Simulation summary

Sn2AsSe4 (Cc) by HSE => theoretical energy gap 0.0 eV
GdAgGe (No. 189), 155Gd Mössbauer effect by r²SCAN => isomer shift δ at the Gd site referred to a source embedded in SmPd3 0.48 mm/s, η of the EFG at Gd 0.43
K3OI (No. 123) by r²SCAN => highest Γ-point phonon frequency of the simulation cell 278.1 cm⁻¹
Ca3Si2O7 (No. 14) by r²SCAN => stiffness coefficient c44 52.0 GPa, stiffness coefficient c55 63.5 GPa, stiffness coefficient c66 41.4 GPa, stiffness coefficient c15 4.1 GPa, stiffness coefficient c25 -6.6 GPa, stiffness coefficient c35 0.3 GPa
FeSb4O12 (No. 1) by r²SCAN+U shifted to the HSE06 gap => RI at 589 nm (32° from the c axis) 2.15, n (E ∥ b, λ = 589 nm) 2.25, index of refraction at 589 nm along a principal axis tilted 32° from a 2.37
NdB4 (No. 127) by r²SCAN => shortest B–B distance 1.69 Å, shortest Nd–B distance 2.78 Å
Ti3NbAl2 (P4/mmm) by PET-OMat-S (machine-learned potential) (remark: without LO-TO splitting) => highest-frequency Γ mode without LO–TO splitting 305 cm⁻¹
CaC2-type YC2 by r²SCAN => high-frequency edge of the phonon DOS 1678 cm⁻¹, phonon band center 436 cm⁻¹, first-moment Debye temperature 837 K, widest phononic band gap 1104 cm⁻¹, zero-point energy 81.1 meV per atom, mass-specific isochoric heat capacity at 298 K 0.493 kJ/(kg K)
BaPtRuO6 (No. 149), at 300 kelvin by r²SCAN => median group velocity of heat-carrying phonons along the direction of lowest thermal conductivity 1.5 km s⁻¹, median τ_ph (heat carriers, lowest-κ direction) 12 ps
Cs4Sn2Br3Cl9 (Cmm2) by G0W0 with spin-orbit coupling => theoretical energy gap 4.8 eV
MnThBr6 (No. 162) by r²SCAN+U+rVV10 => ΔE to next VB (same spin) 0.00 eV
NaAgF6 (R-3) by DFT-LDA (remark: doubtful) => electron effective mass m* 5.86 m₀
InSb (P42/mnm) by r²SCAN+rVV10 => energy above the convex hull 79 meV per atom, cohesive energy E_c 2.84 eV/atom, mass density 5.36 g cm⁻³, heat of formation with spin-orbit effects included -0.124 eV/atom [observed: InSb (F-43m): cohesive energy 542 kJ/mol (heats of formation), density 5.775 g/cm³ (298 K); InSb (cubic, F-43m): formation enthalpy -30.5 kJ/mol (298 K)]
Au3TeSe3Br (No. 160) by PET-OMat-S (machine-learned potential) => B_0 16 GPa
LiH2PO2 (No. 12), p-type carriers by r²SCAN + SOC (remark: The holes are so heavy that they may hop rather than move in bands, which the calculation assumes) => maximum PF/τ at 300 K 10 ×10¹⁰ W/(m K² s), maximum PF/τ at 600 K 14 ×10¹⁰ W/(m K² s), maximum PF/τ at 900 K 15 ×10¹⁰ W/(m K² s)
BaLuCuS3 (No. 63) by HSE => theoretical E_g (direct) 2.32 eV, theoretical E_g^SOC 2.07 eV